First-principles data

[r²SCAN] LaYPd4 [Cmcm]: ωp = 2.90 eV, Fermi velocity vF (rms) = 4.77 ×10⁵ m/s, ρ0λ product = 29.5 ×10⁻¹⁶ Ω m², smallest intraband plasma frequency = 2.53 eV, maximum plasma energy ħω_p = 3.34 eV, ρ × λ (best axis) = 23.5 ×10⁻¹⁶ Ω m²
[r²SCAN] rhombohedral Co2AuSn4 [R-3m]: ωp = 4.95 eV, Fermi velocity vF (rms) = 6.22 ×10⁵ m/s, ρ0λ product = 12.6 ×10⁻¹⁶ Ω m², smallest intraband plasma frequency = 3.14 eV, maximum plasma energy ħω_p = 5.65 eV, ρ × λ (best axis) = 9.72 ×10⁻¹⁶ Ω m²
[r²SCAN] rhombohedral niobium gallium carbide [R3m]: ωp = 4.71 eV, Fermi velocity vF (rms) = 5.35 ×10⁵ m/s, ρ0λ product = 13.2 ×10⁻¹⁶ Ω m², smallest intraband plasma frequency = 2.43 eV, maximum plasma energy ħω_p = 5.51 eV, ρ × λ (best axis) = 9.91 ×10⁻¹⁶ Ω m²
[r²SCAN] TaNi2Ir [Amm2]: ωp = 2.15 eV, Fermi velocity vF (rms) = 2.91 ×10⁵ m/s, ρ0λ product = 37.1 ×10⁻¹⁶ Ω m², smallest intraband plasma frequency = 1.54 eV, maximum plasma energy ħω_p = 2.43 eV, ρ × λ (best axis) = 31.0 ×10⁻¹⁶ Ω m²
[r²SCAN] cubic HfCo4Zn [F-43m]: ωp = 3.86 eV, Fermi velocity vF (rms) = 2.54 ×10⁵ m/s, ρ0λ product = 9.56 ×10⁻¹⁶ Ω m², degree of spin polarization of the current = 12 %
[r²SCAN] tetragonal NdMnGeH [P4/nmm]: ωp = 0.28 eV, Fermi velocity vF (rms) = 1.98 ×10⁵ m/s, smallest intraband plasma frequency = 0.23 eV, maximum plasma energy ħω_p = 0.31 eV
[r²SCAN] VMnAl [P4/nmm]: ωp = 3.64 eV, Fermi velocity vF (rms) = 3.43 ×10⁵ m/s, ρ0λ product = 14.1 ×10⁻¹⁶ Ω m², smallest intraband plasma frequency = 2.37 eV, maximum plasma energy ħω_p = 4.14 eV, ρ × λ (best axis) = 11.0 ×10⁻¹⁶ Ω m²
[r²SCAN+rVV10] orthorhombic CaVSb3 [Pbcm]: ωp = 3.75 eV, Fermi velocity vF (rms) = 8.29 ×10⁵ m/s, ρ0λ product = 39.7 ×10⁻¹⁶ Ω m², smallest intraband plasma frequency = 0.46 eV, maximum plasma energy ħω_p = 5.03 eV, ρ × λ (best axis) = 24.7 ×10⁻¹⁶ Ω m²
[r²SCAN] orthorhombic BaIn3Sn [Imm2]: ωp = 4.51 eV, Fermi velocity vF (rms) = 9.95 ×10⁵ m/s, ρ0λ product = 25.5 ×10⁻¹⁶ Ω m², smallest intraband plasma frequency = 1.69 eV, maximum plasma energy ħω_p = 6.00 eV, ρ × λ (best axis) = 15.0 ×10⁻¹⁶ Ω m²
[r²SCAN] monoclinic Pt2As [C2/m]: ωp = 5.15 eV, Fermi velocity vF (rms) = 6.08 ×10⁵ m/s, ρ0λ product = 12.5 ×10⁻¹⁶ Ω m², smallest intraband plasma frequency = 4.13 eV, maximum plasma energy ħω_p = 5.92 eV, ρ × λ (best axis) = 9.78 ×10⁻¹⁶ Ω m²
[r²SCAN+rVV10] orthorhombic Ac3Bi2Te [Immm]: ωp = 3.29 eV, Fermi velocity vF (rms) = 6.99 ×10⁵ m/s, ρ0λ product = 32.6 ×10⁻¹⁶ Ω m², smallest intraband plasma frequency = 2.98 eV, maximum plasma energy ħω_p = 3.44 eV, ρ × λ (best axis) = 29.7 ×10⁻¹⁶ Ω m²
[r²SCAN] tetragonal Sc4RuIr [P4/mmm]: ωp = 3.45 eV, Fermi velocity vF (rms) = 3.73 ×10⁵ m/s, ρ0λ product = 17.4 ×10⁻¹⁶ Ω m², smallest intraband plasma frequency = 2.28 eV, maximum plasma energy ħω_p = 5.03 eV, ρ × λ (best axis) = 9.65 ×10⁻¹⁶ Ω m²
[r²SCAN] tetragonal Sc2Rh4InGa [P4/mmm]: ωp = 2.94 eV, Fermi velocity vF (rms) = 5.96 ×10⁵ m/s, ρ0λ product = 36.3 ×10⁻¹⁶ Ω m², smallest intraband plasma frequency = 2.87 eV, maximum plasma energy ħω_p = 3.07 eV, ρ × λ (best axis) = 32.7 ×10⁻¹⁶ Ω m²
[r²SCAN] Fe4Ni15Ir [P4/mmm]: ωp = 5.23 eV, Fermi velocity vF (rms) = 3.91 ×10⁵ m/s, ρ0λ product = 10.2 ×10⁻¹⁶ Ω m², smallest intraband plasma frequency = 4.85 eV, maximum plasma energy ħω_p = 5.41 eV, ρ × λ (best axis) = 9.06 ×10⁻¹⁶ Ω m²
[r²SCAN+rVV10] tetragonal K8CaPo6 [I-42m]: ωp = 1.99 eV, Fermi velocity vF (rms) = 3.60 ×10⁵ m/s, ρ0λ product = 126 ×10⁻¹⁶ Ω m², smallest intraband plasma frequency = 0.23 eV, maximum plasma energy ħω_p = 3.42 eV, ρ × λ (best axis) = 50.0 ×10⁻¹⁶ Ω m²
[r²SCAN] orthorhombic NbRh2Pd2 [Cmcm]: ωp = 3.18 eV, Fermi velocity vF (rms) = 2.86 ×10⁵ m/s, ρ0λ product = 16.8 ×10⁻¹⁶ Ω m², smallest intraband plasma frequency = 2.75 eV, maximum plasma energy ħω_p = 3.53 eV, ρ × λ (best axis) = 13.0 ×10⁻¹⁶ Ω m²
[r²SCAN] orthorhombic TiV5 [Cmmm]: ωp = 4.03 eV, Fermi velocity vF (rms) = 2.59 ×10⁵ m/s, ρ0λ product = 8.55 ×10⁻¹⁶ Ω m², smallest intraband plasma frequency = 3.70 eV, maximum plasma energy ħω_p = 4.61 eV, ρ × λ (best axis) = 6.41 ×10⁻¹⁶ Ω m²
[r²SCAN+rVV10] monoclinic TiSnS3 [P2_1/m]: ωp = 1.13 eV, Fermi velocity vF (rms) = 2.22 ×10⁵ m/s, ρ0λ product = 101 ×10⁻¹⁶ Ω m², smallest intraband plasma frequency = 0.73 eV, maximum plasma energy ħω_p = 1.35 eV, ρ × λ (best axis) = 76.2 ×10⁻¹⁶ Ω m²
[r²SCAN] orthorhombic CaMg4Zn [Pmma]: ωp = 4.83 eV, Fermi velocity vF (rms) = 7.08 ×10⁵ m/s, ρ0λ product = 15.7 ×10⁻¹⁶ Ω m², smallest intraband plasma frequency = 3.58 eV, maximum plasma energy ħω_p = 5.68 eV, ρ × λ (best axis) = 11.8 ×10⁻¹⁶ Ω m²
[r²SCAN] Y2Pd3Ga5 [Ibam]: ωp = 2.86 eV, Fermi velocity vF (rms) = 3.47 ×10⁵ m/s, ρ0λ product = 23.1 ×10⁻¹⁶ Ω m², smallest intraband plasma frequency = 2.53 eV, maximum plasma energy ħω_p = 3.37 eV, ρ × λ (best axis) = 16.9 ×10⁻¹⁶ Ω m²
[r²SCAN] monoclinic SrNi3Ge2 [C2/m]: ωp = 3.32 eV, Fermi velocity vF (rms) = 3.24 ×10⁵ m/s, ρ0λ product = 15.8 ×10⁻¹⁶ Ω m², smallest intraband plasma frequency = 2.26 eV, maximum plasma energy ħω_p = 3.93 eV, ρ × λ (best axis) = 12.0 ×10⁻¹⁶ Ω m²
[r²SCAN] monoclinic Ba3Rh4In2 [C2/m]: ωp = 2.47 eV, Fermi velocity vF (rms) = 3.34 ×10⁵ m/s, ρ0λ product = 29.3 ×10⁻¹⁶ Ω m², smallest intraband plasma frequency = 1.69 eV, maximum plasma energy ħω_p = 3.03 eV, ρ × λ (best axis) = 20.3 ×10⁻¹⁶ Ω m²
[r²SCAN] rhombohedral SrMn4S8 [R-3m]: ωp = 1.89 eV, Fermi velocity vF (rms) = 2.64 ×10⁵ m/s, ρ0λ product = 38.6 ×10⁻¹⁶ Ω m², smallest intraband plasma frequency = 0.74 eV, maximum plasma energy ħω_p = 2.25 eV, ρ × λ (best axis) = 27.5 ×10⁻¹⁶ Ω m²
[r²SCAN] orthorhombic Ti6WRh5 [Cmmm]: ωp = 4.03 eV, Fermi velocity vF (rms) = 3.18 ×10⁵ m/s, ρ0λ product = 10.4 ×10⁻¹⁶ Ω m², smallest intraband plasma frequency = 3.58 eV, maximum plasma energy ħω_p = 4.79 eV, ρ × λ (best axis) = 7.61 ×10⁻¹⁶ Ω m²